DFT results

- orthorhombic InGaSn (Fmmm, no. 69): DFT-r2SCAN interband part of Im ε(ω) at a photon energy of 3 eV 6.8, interband part of Im ε(ω) at a photon energy of 5 eV 1.4
- hexagonal ZrCoSn (P6̄2m, no. 189): DFT-r2SCAN interband part of Im ε(ω) at a photon energy of 0.5 eV 8.7, interband part of Im ε(ω) at a photon energy of 0.75 eV 17, interband part of Im ε(ω) at a photon energy of 1 eV 23, interband part of Im ε(ω) at a photon energy of 1.25 eV 27, interband part of Im ε(ω) at a photon energy of 1.5 eV 29, interband part of Im ε(ω) at a photon energy of 2 eV 29
- Ir2Zn3Ga (C2/c): DFT-r2SCAN interband part of Im ε(ω) at a photon energy of 0.5 eV 84, interband part of Im ε(ω) at a photon energy of 0.75 eV 40, interband part of Im ε(ω) at a photon energy of 1 eV 26, interband part of Im ε(ω) at a photon energy of 1.25 eV 18, interband part of Im ε(ω) at a photon energy of 1.5 eV 16, interband part of Im ε(ω) at a photon energy of 2 eV 11
- Sr2Sn2Bi (P4/mbm): r2SCAN+rVV10 interband part of Im ε(ω) at a photon energy of 3 eV 10, interband part of Im ε(ω) at a photon energy of 5 eV 5.6
- rhombohedral In₅Bi (R32, no. 155): DFT-r2SCAN interband part of Im ε(ω) at a photon energy of 3 eV 6.5, interband part of Im ε(ω) at a photon energy of 5 eV 1.6
- Ir2PdZn4 (I4/mmm): DFT-r2SCAN interband part of Im ε(ω) at a photon energy of 0.5 eV 35, interband part of Im ε(ω) at a photon energy of 0.75 eV 31, interband part of Im ε(ω) at a photon energy of 1 eV 46, interband part of Im ε(ω) at a photon energy of 1.25 eV 31, interband part of Im ε(ω) at a photon energy of 1.5 eV 19, interband part of Im ε(ω) at a photon energy of 2 eV 15
- orthorhombic ordered AgTe₀.₅Se₁.₅ (Immm, no. 71): DFT-r2SCAN interband part of Im ε(ω) at a photon energy of 3 eV 9.3, interband part of Im ε(ω) at a photon energy of 5 eV 5.2
- hexagonal ZrCu₅ (P6/mmm, no. 191): DFT-r2SCAN interband part of Im ε(ω) at a photon energy of 0.5 eV 74, interband part of Im ε(ω) at a photon energy of 0.75 eV 61, interband part of Im ε(ω) at a photon energy of 1 eV 48, interband part of Im ε(ω) at a photon energy of 1.25 eV 37, interband part of Im ε(ω) at a photon energy of 1.5 eV 23, interband part of Im ε(ω) at a photon energy of 2 eV 19
- orthorhombic La₂CuSi₃ (Fmmm, no. 69): DFT-r2SCAN interband part of Im ε(ω) at a photon energy of 0.5 eV 38, interband part of Im ε(ω) at a photon energy of 0.75 eV 17, interband part of Im ε(ω) at a photon energy of 1 eV 18, interband part of Im ε(ω) at a photon energy of 1.25 eV 22, interband part of Im ε(ω) at a photon energy of 1.5 eV 25, interband part of Im ε(ω) at a photon energy of 2 eV 17
- hexagonal ScCu₃Ga₂ (P6₃/mmc, no. 194): DFT-r2SCAN interband part of Im ε(ω) at a photon energy of 0.5 eV 34, interband part of Im ε(ω) at a photon energy of 0.75 eV 48, interband part of Im ε(ω) at a photon energy of 1 eV 44, interband part of Im ε(ω) at a photon energy of 1.25 eV 47, interband part of Im ε(ω) at a photon energy of 1.5 eV 32, interband part of Im ε(ω) at a photon energy of 2 eV 19
- tetragonal LaYSbO₂ (I4mm, no. 107): DFT-r2SCAN interband part of Im ε(ω) at a photon energy of 3 eV 1.4, interband part of Im ε(ω) at a photon energy of 5 eV 5.5
- Mo2S3 (P21/m): DFT-r2SCAN interband part of Im ε(ω) at a photon energy of 3 eV 12, interband part of Im ε(ω) at a photon energy of 5 eV 12
- tetragonal LiThPdGe₂ (I4̄m2, no. 119): DFT-r2SCAN interband part of Im ε(ω) at a photon energy of 3 eV 16, interband part of Im ε(ω) at a photon energy of 5 eV 7.7
- monoclinic Mg₃In₂Sn₂ (C2/m, no. 12): DFT-r2SCAN interband part of Im ε(ω) at a photon energy of 0.5 eV 38, interband part of Im ε(ω) at a photon energy of 0.75 eV 27, interband part of Im ε(ω) at a photon energy of 1 eV 28, interband part of Im ε(ω) at a photon energy of 1.25 eV 33, interband part of Im ε(ω) at a photon energy of 1.5 eV 32, interband part of Im ε(ω) at a photon energy of 2 eV 38
- monoclinic Ca₂Ag₃Ga₂ (C2/m, no. 12): DFT-r2SCAN interband part of Im ε(ω) at a photon energy of 3 eV 5.8, interband part of Im ε(ω) at a photon energy of 5 eV 4.7
- YIrB (P-6m2): DFT-r2SCAN interband part of Im ε(ω) at a photon energy of 3 eV 14, interband part of Im ε(ω) at a photon energy of 5 eV 7.6